Simulation summary

Y₂HfN₃ (space group Immm, no. 71) by r2SCAN → volume of the conventional unit cell (Z = 2) 160.9 Å³, volume per atom 13.41 Å³
CSi₇ (space group R3, no. 146) by GFN1-xTB (tight binding) → cell volume (hexagonal axes, Z = 3) 416.1 Å³
TaTiW₂ (space group P2/m, no. 10) by PBEsol → unit cell volume (4 atoms) 64.38 Å³
SrAsH (space group R3m, no. 160) by PET-OMat-S+D3(BJ) (machine-learned potential) → unit cell volume (hexagonal axes) 193.6 Å³, number of formula units Z 3
In₄As₃P (space group P4̄3m, no. 215) by r2SCAN → volume of the unit cell 222.2 Å³, number of atoms in the cell 8
CsInO2 (space group Pna21) by r2SCAN → cell volume (Z = 4) 342.6 Å³
palladium silicide (space group P6₃/mmc, no. 194) by PBEsol → unit-cell volume 83.14 Å³, number of formula units Z 2, volume per atom 13.86 Å³
DyZr₃N₂ (space group Amm2, no. 38) by r2SCAN → unit cell volume 203.6 Å³, number of formula units Z 2
TaGeSi (space group I4mm, no. 107) by PET-OMAD-S (machine-learned potential) → cell volume V 90.88 Å³, number of formula units Z 2
YScRh₄ (space group F4̄3m, no. 216) by r2SCAN → unit cell volume (24 atoms) 405.4 Å³
monoclinic diboron trisulfide (space group P2₁/c, no. 14) by PBE+D3 → volume of the unit cell (40 atoms) 776.8 Å³, volume per atom 19.42 Å³
indium tantalate (space group C2/m, no. 12) by MACE-MPA-0 (machine-learned potential) → conventional cell volume 354.2 Å³, number of formula units Z 4, volume per atom 14.76 Å³
Mg7InSn2 (space group I4/mmm) by PBEsol → volume of the unit cell 483.8 Å³, number of atoms in the cell 20
In2TeSe (space group Cm) by MACE-MPA-0+D3(BJ) (machine-learned potential) → unit cell volume 783.6 Å³, number of atoms in the cell 24
Ti7Ge (space group Fm-3m) by r2SCAN → cell volume V 531.2 Å³, number of atoms in the cell 32
CuMnF₆ (space group P1̄, no. 2) by r2SCAN+U → cell volume 91.60 Å³, number of atoms in the cell 8, volume per atom 11.45 Å³